formula; symmetry; method; result
beta-sodium ferrite; -; r2SCAN+U; "rms displacement along one axis at 0 K (Na) 0.065 Å; rms displacement along one axis at 0 K (Fe) 0.042 Å; rms displacement along one axis at 0 K (O) 0.061 Å"
SrB12H12; P31c; DFT (r2SCAN); "rms displacement along one axis at 0 K (Sr) 0.048 Å; rms displacement along one axis at 0 K (B) 0.063 Å; rms displacement along one axis at 0 K (H) 0.135 Å"
Cs2Al2O(AsO4)2; P-1, No. 2; DFT (r2SCAN); "rms displacement along one axis at 0 K (Cs) 0.050 Å; rms displacement along one axis at 0 K (Al) 0.048 Å; rms displacement along one axis at 0 K (As) 0.040 Å; rms displacement along one axis at 0 K (O) 0.067 Å"
BiIn2Te4; P4/nnc, No. 126; r2SCAN+rVV10; "rms displacement along one axis at 0 K (Bi) 0.040 Å; rms displacement along one axis at 0 K (In) 0.044 Å; rms displacement along one axis at 0 K (Te) 0.043 Å"
Li2Ba2US5; C2/m; DFT (r2SCAN); "rms displacement along one axis at 0 K (Li) 0.090 Å; rms displacement along one axis at 0 K (Ba) 0.041 Å; rms displacement along one axis at 0 K (U) 0.031 Å; rms displacement along one axis at 0 K (S) 0.055 Å"
Ca2SnSe3; P-3m1, No. 164; r2SCAN+rVV10; "rms displacement along one axis at 0 K (Ca) 0.052 Å; rms displacement along one axis at 0 K (Sn) 0.047 Å; rms displacement along one axis at 0 K (Se) 0.044 Å"
Sr2ErMoO6; P21/c; r2SCAN+U; "rms displacement along one axis at 0 K (Sr) 0.042 Å; rms displacement along one axis at 0 K (Er) 0.029 Å; rms displacement along one axis at 0 K (Mo) 0.030 Å; rms displacement along one axis at 0 K (O) 0.060 Å"
Ba2Bi2O5; P21/c; DFT (r2SCAN); "rms displacement along one axis at 0 K (Ba) 0.040 Å; rms displacement along one axis at 0 K (Bi) 0.033 Å; rms displacement along one axis at 0 K (O) 0.068 Å"
LuY15O24; C2, No. 5; DFT (r2SCAN); "rms displacement along one axis at 0 K (Lu) 0.029 Å; rms displacement along one axis at 0 K (Y) 0.034 Å; rms displacement along one axis at 0 K (O) 0.054 Å"
ordered Hg0.25Cd0.75Te; I-42m, No. 121; r2SCAN+rVV10; "rms displacement along one axis at 0 K (Hg) 0.048 Å; rms displacement along one axis at 0 K (Cd) 0.050 Å; rms displacement along one axis at 0 K (Te) 0.043 Å"
Co5SbO8; C2/c; r2SCAN+U; "rms displacement along one axis at 0 K (Co) 0.040 Å; rms displacement along one axis at 0 K (Sb) 0.029 Å; rms displacement along one axis at 0 K (O) 0.053 Å"
Rb3P6N11; P4132; DFT (r2SCAN); "rms displacement along one axis at 0 K (Rb) 0.053 Å; rms displacement along one axis at 0 K (P) 0.038 Å; rms displacement along one axis at 0 K (N) 0.053 Å"
half-Heusler ScPtBi; -; DFT (r2SCAN); "rms displacement along one axis at 0 K (Sc) 0.044 Å; rms displacement along one axis at 0 K (Pt) 0.032 Å; rms displacement along one axis at 0 K (Bi) 0.030 Å"
B2 ScRh; Pm-3m, No. 221; DFT (r2SCAN); "rms displacement along one axis at 0 K (Sc) 0.044 Å; rms displacement along one axis at 0 K (Rh) 0.036 Å"
Ca2ZnAsP; Cmc21, No. 36; DFT (r2SCAN); "rms displacement along one axis at 0 K (Ca) 0.052 Å; rms displacement along one axis at 0 K (Zn) 0.048 Å; rms displacement along one axis at 0 K (As) 0.042 Å; rms displacement along one axis at 0 K (P) 0.052 Å"
BaGa2O3S; Imm2, No. 44; DFT (r2SCAN); "rms displacement along one axis at 0 K (Ba) 0.040 Å; rms displacement along one axis at 0 K (Ga) 0.040 Å; rms displacement along one axis at 0 K (O) 0.063 Å; rms displacement along one axis at 0 K (S) 0.051 Å"
GaVO4; C2/m; DFT (r2SCAN); "rms displacement along one axis at 0 K (Ga) 0.037 Å; rms displacement along one axis at 0 K (V) 0.037 Å; rms displacement along one axis at 0 K (O) 0.058 Å"
cadmium selenide; P63/m, No. 176; r2SCAN+rVV10; "rms displacement along one axis at 0 K (Cd) 0.052 Å; rms displacement along one axis at 0 K (Se) 0.051 Å"
Rb2CrF6; Fm-3m, No. 225; r2SCAN+U; "rms displacement along one axis at 0 K (Rb) 0.055 Å; rms displacement along one axis at 0 K (Cr) 0.047 Å; rms displacement along one axis at 0 K (F) 0.074 Å"
Cr2Se3; P-31c; DFT (r2SCAN); "rms displacement along one axis at 0 K (Cr) 0.043 Å; rms displacement along one axis at 0 K (Se) 0.040 Å"
CoTi2O2(PO4)2; P21/c, No. 14; r2SCAN+U; "rms displacement along one axis at 0 K (Co) 0.041 Å; rms displacement along one axis at 0 K (Ti) 0.038 Å; rms displacement along one axis at 0 K (P) 0.038 Å; rms displacement along one axis at 0 K (O) 0.057 Å"
Ag2Sc2GeO6; C2/m, No. 12; DFT (r2SCAN); "rms displacement along one axis at 0 K (Ag) 0.045 Å; rms displacement along one axis at 0 K (Sc) 0.044 Å; rms displacement along one axis at 0 K (Ge) 0.035 Å; rms displacement along one axis at 0 K (O) 0.053 Å"
Lu2S3; R-3c; DFT (r2SCAN); "rms displacement along one axis at 0 K (Lu) 0.034 Å; rms displacement along one axis at 0 K (S) 0.051 Å"
Ti3O; P-31c, No. 163; DFT (r2SCAN); "rms displacement along one axis at 0 K (Ti) 0.040 Å; rms displacement along one axis at 0 K (O) 0.052 Å"